First-principles data

Within rVV10, TiZrPbSe6 (titanium zirconium lead selenide) (space group R3, No. 146) is found to have an average DOS within approximately ±0.2 eV of the Fermi level of 0.825 states/eV per atom.

Within GGA-PBEsol, intermetallic CaMg2Co (space group Cmcm, No. 63) (constrained to the CaMg2Ir lattice) is found to have an average DOS within approximately ±0.2 eV of the Fermi level of 0.703 states/eV per atom.

intermetallic VMnIrNi (space group Pmmm, No. 47) (ε_[100] = -1%, uniaxial) was studied in r²SCAN (remark: doubtful), where its average DOS within approximately ±0.2 eV of the Fermi level equals 0.781 states/eV per atom, its Fermi velocity averaged over the Fermi surface equals 3.244 10⁵ m/s, its spin polarisation near the Fermi level equals -39.27 %, its largest local spin magnetic moment μ_spin equals 3.403 μ_B, its strain energy E_s equals 0.609 meV/atom and its uniaxial stress (+ tensile, − compressive) equals -1.534 GPa.

Within HSE06, FeCaPN (space group P4/nmm, No. 129) is found to have an average DOS within approximately ±0.2 eV of the Fermi level of 0.157 states/eV per atom.